DFT results

Compound  Symmetry  Method  Result
RuRh  R-3m  PET-OMAD-S (machine-learned potential)  cell volume (hexagonal axes, Z = 3) 80.39 Å³
CdSnSSe  P-6m2  HISS+SOC  cell volume 190.7 Å³; number of atoms in the cell 8; volume per atom 23.83 Å³
Ba2PdLi  R3m  r²SCAN  conventional cell volume (hexagonal axes, 12 atoms) 465.9 Å³
NaCa2AsO  P4/mmm  GGA-PBEsol  unit cell volume 95.12 Å³; number of formula units Z 1
kappa-phase Hf9Mo4Co  -  r²SCAN  volume of the conventional unit cell 545.2 Å³; number of atoms in the cell 28
Sc2W2AlC2N  R-3m  r²SCAN  unit cell volume (hexagonal axes) 592.8 Å³; number of atoms in the cell 48
Cd4SnSe2Te3  R3m  GGA-PBEsol  unit-cell volume (hexagonal axes) 770.3 Å³; number of atoms in the cell 30; volume per atom 25.68 Å³
Pb2NiV2O8  P2_1/m  PBE+U  unit cell volume (Z = 2) 403.8 Å³
NbWMo4  P3m1  r²SCAN  conventional cell volume 96.10 Å³; number of formula units Z 1
Cd3Br4Cl2  P-1  rev-vdW-DF2  cell volume V (Z = 1) 250.7 Å³
Pb4(BO3)2(SO4)  P2_1/c  LDA  cell volume (Z = 4) 943.8 Å³
ordered LaCu2Sn0.5Ge1.5  P-4m2  r²SCAN  cell volume V (10 atoms) 189.1 Å³
Ti2SnC MAX phase  P6_3/mmc  PBE+D3  cell volume 115.9 Å³; number of atoms in the cell 8
MgSn6Ge7Te14  R3  r2SCAN+rVV10  conventional cell volume (hexagonal axes) 2433 Å³; number of formula units Z 3; volume per atom 28.97 Å³
RuCu7  P4/mmm  r²SCAN  unit-cell volume (8 atoms) 94.46 Å³; volume per atom 11.81 Å³
Ba3Pd2Ge4  C2/m  r²SCAN  unit cell volume 489.2 Å³; number of formula units Z 2; volume per atom 27.18 Å³
LaNi2B2C  I4/mmm  HSE06  unit cell volume 138.1 Å³; number of formula units Z 2
ScHCl  R-3m  rVV10  unit-cell volume (hexagonal axes, 18 atoms) 279.8 Å³
ZnSn2O5  Cmcm  rigid-ion Morse (force field)  cell volume V (32 atoms) 412.1 Å³
LaNiZn  P-62m  GGA-PBE  cell volume V (9 atoms) 181.2 Å³; volume per atom 20.13 Å³
SiGe  Pmma  GGA-PBE  unit cell volume 87.78 Å³; number of formula units Z 2
Mo2O5  Cmmm  rev-vdW-DF2  conventional cell volume (Z = 2) 183.9 Å³
Mn5Au  Cmmm  MACE-MPA-0 (machine-learned potential)  conventional cell volume 155.1 Å³; number of formula units Z 2; volume per atom 12.92 Å³
BaAu4Sb2  R-3m  GGA-PBEsol  unit cell volume (hexagonal axes, 21 atoms) 496.2 Å³
δ-TaN  Fm-3m  PW91  cell volume V (8 atoms) 86.17 Å³; volume per atom 10.77 Å³
La2Ni2Ga  P4/mbm  r2SCAN+rVV10  volume of the conventional unit cell 207.8 Å³; number of formula units Z 2; volume per atom 20.78 Å³
ordered BeSe0.5Te0.5  I-42d  r²SCAN  cell volume V (16 atoms) 316.8 Å³; volume per atom 19.80 Å³
Na3Mn2PuS6  C2/m  r²SCAN  cell volume (24 atoms) 487.7 Å³; volume per atom 20.32 Å³
LuSe2  P4/nmm  r²SCAN  unit cell volume 131.9 Å³; number of atoms in the cell 6; volume per atom 21.99 Å³
Sr2RhAl  R3m  N12  conventional cell volume (hexagonal axes, 12 atoms) 380.6 Å³
TlBS3  P2_1/c  r2SCAN+rVV10  unit-cell volume (Z = 4) 422.4 Å³
BaSrAg2As2  P-3m1  GGA-PBEsol  cell volume V 152.2 Å³; number of formula units Z 1